Computed values

Cd3Pb2Se3TeS (Cm) | GLLB-SC | mean electron effective mass 0.43 electron masses
Nb$_{2}$Ta$_{3}$O$_{11}$ClF (#63) | r2SCAN+D4 (remark: the magnetic order is undecided) | net magnetic moment 0.04 μB per atom
C15 TaV2 (Fd-3m) | PET-OMat, Reuss's bound at 300 K, on a structure that the potential relaxed and DFT didn't | bulk modulus 181 GPa [observed: bulk modulus = 194 GPa (C15, 298 K)]
Pt$_{2}$Ta (#63) | r²SCAN | absorption of a small sphere in water (400 to 700 nm) 5.3 μm²/μm³ | absorption of a small sphere in water (700 to 1350 nm) 3.5 μm²/μm³
CuInO(PO4) (Pnma), at 300 K | r²SCAN | cubic forces at classical thermal displacements percent of harmonic 14
C15H18ClNO4S (P21) | r2SCAN+rVV10 shifted to the HSE06 gap | onset of direct absorption at 1 per μm 5.01 eV | calculated onset above band gap 0.05 eV | onset of direct absorption at 10 per μm 5.06 eV | direct absorption at 589 nm 0.00 per μm | efficiency of an ideal solar cell 0.5 μm thick by direct absorption 0.0 %
MnNiGd$_{2}$Ca$_{2}$O$_{8}$ (#8) | HSE | sizes of the largest moments within atomic spheres (Gd) 6.87 μB | sizes of the largest moments within atomic spheres (Mn) 2.65 μB | sizes of the largest moments within atomic spheres (Ni) 1.65 μB
InAgGeSe$_{4}$ (#82) | r2SCAN and r2SCAN+rVV10 | largest Pockels coefficient 6.58 pm/V | largest n3r 145 pm/V | largest n3r over the permittivity along the field 13.7 pm/V
AlInO$_{3}$ (#160) | LAK | calculated smallest direct gap 3.270 eV
Ni$_{6}$Ca$_{2}$P$_{3}$ (#189) | r²SCAN | field gradient Vzz (Ca) 0.77 ×10²¹ V/m² | field gradient's asymmetry (Ca) 0.00 | quadrupole coupling size (Ca) 0.762 MHz | highest NQR line (Ca) 0.163 MHz | field gradient Vzz (P) -0.59 ×10²¹ V/m² | field gradient's asymmetry (P) 0.30
CdIr$_{2}$Y$_{2}$ (#71) | PET-OMat-S (machine-learned potential) | lowest optical phonon at the zone centre (negative if imaginary) 81.28 cm⁻¹
Y$_{6}$CSe$_{3}$S$_{2}$ (#12), (010) facet, 17.4 Å film | GGA-PBEsol | density of states within about 0.2 eV of the Fermi level 0.486 states/eV per atom
CaVSi4O11 (Pna21) | r2SCAN+U | shear modulus 23.7 GPa | Young's modulus 59.9 GPa | Poisson ratio 0.27 | density 2.42 g/cm³ | hydrostatic bulk modulus 32.6 GPa | universal anisotropy index 2.5
ScYRb$_{2}$Te$_{4}$ (#10) | r2SCAN+rVV10 shifted to the HSE06 gap | refractive index at long wavelengths 2.54 | electronic permittivity 6.45 | refractive index at 589 nm 2.94 | birefringence at long wavelengths 0.185 | birefringence at 589 nm 0.411 | onset of direct absorption at 1 per μm 2.37 eV
CsSmC$_{2}$O$_{6}$ (#15), self-localized hole | r²SCAN | trapping energy 0.92 eV | level above valence band 2.38 eV | distortion energy 1.46 eV
a-ZrSiTiO$_{x}$ (Zr:Si:Ti = 35:33:32) | r2SCAN+rVV10 (remark: a learned potential made the glass) | density 3.864 g/cm³ | Young's modulus 100.647 GPa | mean coordination of the cations 5.210 | mean bond length 1.931 Å | formation energy -3.279 eV/atom
Al$_{12}$PdSc$_{3}$ (#123) | r²SCAN | unscreened plasma energy of free electrons 4.36 eV | least unscreened plasma energy over polarisations 3.05 eV | lowest plasmon 15.67 eV | plasmonic quality −ε1/ε2 at 633 nm 0.12 | sunlight absorbed by an opaque piece 36 % | daylight through a 10 nm film 14 %
OsCa$_{3}$LiO$_{6}$ (#167), (01-12) facet, terminated by a half layer of LiCa over O, from the bulk band edges | HSE | surface electron affinity 0.86 eV
K2ScBO4 (I-4) | GGA-PBEsol | lowest optical phonon at the zone centre (negative if imaginary) 45.32 cm⁻¹
AlPt$_{5}$NiRu (#25) | DFT-LDA | density of states within about 0.2 eV of the Fermi level 1.338 states/eV per atom
monolayer SnSe on ZrTe2 | r2SCAN+rVV10 | unrelaxed work of separation 0.342 J/m² | spacing 3.301 Å | work function of the contact 5.048 eV | change of vacuum level on adding the sheet -0.329 eV
InNi$_{2}$CoSb (#156) | PET-OMat-S (machine-learned potential) | bulk modulus 125 GPa
RhBe2B (Pnma) | r²SCAN | volume 8.7 Å³ per atom
NiCu$_{4}$Si$_{2}$S$_{7}$ (#5), at 1.5 GPa | PBEsol+DMFT | largest lasting moment of a d shell in the paramagnet 0.768 μB | largest instantaneous moment of a d shell 1.068 μB
Ta$_{3}$AsS$_{3}$ (#176) | r²SCAN (remark: metallic, and in good metals electrons carry most of the heat) | bulk over shear modulus 1.84 | longitudinal sound speed 4.61 km/s | transverse sound speed 2.59 km/s | mean sound speed 2.88 km/s | Debye temperature 316 K | minimum lattice thermal conductivity 0.74 W/(m K)
C$_{9}$H$_{18}$Cl$_{2}$N$_{6}$OS (#2) | HSE | calculated band gap 3.36 eV
TcOF$_{2}$ (#52) | r²SCAN | quadrupole coupling size (O) 4.08 MHz | highest NQR line (O) 1.10 MHz | field gradient Vzz (F) 9.66 ×10²¹ V/m² | field gradient's asymmetry (F) 0.93
La3NiSi3 (Imm2), (101) surface, ending in Si over La, Si, La and Ni and, on the other side, ending in La over Si and Ni | r²SCAN | mean surface energy 1.16 J/m² | mean tensile surface stress averaged over directions 0.9 N/m
BeCa$_{2}$Ge$_{2}$O$_{7}$ (#113) | r2SCAN shifted to the HSE06 gap | refractive index at 589 nm (across c) 1.74 | refractive index at 589 nm (along c) 1.78
ZrMgN$_{2}$ (#141), CB electrons | HSE06 + spin-orbit coupling | Seebeck coefficient at 300 K (doping 1e+18 per cm³) -369 μV/K | Seebeck coefficient at 300 K (doping 1e+19 per cm³) -182 μV/K | Seebeck coefficient at 300 K (doping 1e+20 per cm³) -53 μV/K
ordered Sc$_{3}$Hf$_{0.5}$Zr$_{1.5}$ (#11) | r²SCAN | states at Fermi level with spin-orbit coupling 1.14 per eV per atom | cohesive energy with spin-orbit coupling 4.64 eV/atom
GdCuAl (P-62m) | r²SCAN | quadrupole coupling size (Al) 2.69 MHz | highest NQR line (Al) 0.791 MHz